Simulation summary

formula & theory & remark & calculated gap with tail states [eV] \\
\hline
melt-quenched amorphous Si–Al–La–Ta–O–N (21.8 at.% Si, 9 at.% Al, 3.4 at.% La, 3.4 at.% Ta, 45.5 at.% O and 16.8 at.% N) & HSE06 & a learned potential made the glass & 4.036 \\
melt-quenched amorphous Al–Si–Y–Ta–O (10.3 at.% Al, 10 at.% Si, 9.3 at.% Y, 6 at.% Ta and 64.4 at.% O) & r²SCAN & a learned potential made the glass & 4.060 \\
melt-quenched amorphous Y–Si–Mg–O (16.6 at.% Y, 14.3 at.% Si, 7.7 at.% Mg and 61.3 at.% O) & HSE06 & a learned potential made the glass & 5.581 \\
melt-quenched amorphous Si–Sc–La–O (23.9 at.% Si, 8.1 at.% Sc, 3.2 at.% La and 64.8 at.% O) & r²SCAN & a learned potential made the glass & 4.123 \\